First-principles data

With HSE, we obtain for Sr2ZnBi2 in Pbcm a calculated direct gap Eg^dir of 0.64 eV, a calculated band gap with SOC of 0.17 eV and a calculated minimum direct band gap with spin-orbit coupling of 0.17 eV.
With r²SCAN, we obtain for Cu2AuF6 in No. 15 an E_form of -1.46 eV atom⁻¹.
With HSE, we obtain for β-MoB2 in R-3m (at 10 GPa) (remark: without LO-TO splitting) a highest optical phonon frequency at Γ of 976 1/cm.
With HSE, we obtain for LiSi2P3 in Imm2 (+0.75% shear strain between [001] and [100]) an avg. NN distance rNN of 2.247 Å, a shortest bond length from P to its first coordination sphere of 2.190 Å and a maximum first-shell P–neighbour separation r_max of 2.458 Å.
Calculations on AgCu2SbSe4 in I-4 with r²SCAN yield a volumetric mass density of 5.78 g/cm³, an energy relative to competing phases of 27 meV/atom, an E_coh per atom of 3.11 eV atom⁻¹ and a density of states at the Fermi energy of 0.22 per eV per atom.
With r2SCAN+SOC, we obtain for CsHgScBr6 in No. 149 an energy separation of the spin-split valence bands of 19 meV, a valence-band spin-splitting coefficient α of 0.09 eV Å, a spin-splitting energy ΔE (CB) of 0.00 meV and a linear spin-splitting coefficient of the conduction band of 0.07 eV Å.
With r2SCAN and r2SCAN+rVV10, we obtain for In7Te10 in No. 155 (remark: signs depend on the cell's orientation) a Pockels tensor component r11 of -2.05 pm/V and a Pockels tensor component r41 of -0.98 pm/V.
With r²SCAN, we obtain for Sc5Mg2Pd2Pt in No. 127 an absorption cross section per unit volume of a small sphere in water from 400 to 700 nm of 25 μm²/μm³ and an absorption cross section per unit volume of a small sphere in water from 700 to 1350 nm of 6.0 μm²/μm³.
With r²SCAN, we obtain for SrMnIrAs2 in No. 119 an E_form of -0.76 eV atom⁻¹.
Calculations on LaAg2Al3 in P6/mmm with r²SCAN yield a bulk elastic modulus of 90 GPa.
Calculations on Li3UN3 in No. 221 with r²SCAN yield a splitting of the top two valence bands of 0.00 eV.
Calculations on the (110) face of MnIr2Al3 in No. 123 (8.3 Å thin film) with r2SCAN+rVV10 yield an E_vac − EF of 4.91 eV.
With r²SCAN, we obtain for Ta3Mn2Fe in No. 123 an abs(m_spin) on Fe (SOC) of 1.46 Bohr magnetons and a net spin magnetic moment including spin–orbit interaction of 0.81 μB per formula unit.
With r2SCAN+SOC, we obtain for Li4CoCrO6 in No. 5 a MAE per unit volume of 0.12 MJ/m³, a magneto-crystalline anisotropy energy E_MCA of 0.037 meV per magnetic atom and a spin-only saturation magnetization μ₀M_s of 0.36 T.
Calculations on the (110) surface of Ag3Ga2AlSe6 in I-4 (ending in 3 Se over Ag3GaAl2, from the bulk band edges) with r²SCAN yield an E_vac − E_CBM of 4.65 eV.
Calculations on K2NaInBi2 in No. 72 with r2SCAN+rVV10 yield a hydrostatic pressure coefficient of the energy gap of 109 meV/GPa, a calculated band-gap deformation potential dE_g/d ln V of -2.03 eV, a calculated aV (lowest direct gap) of -2.03 eV and a B of 18.7 GPa.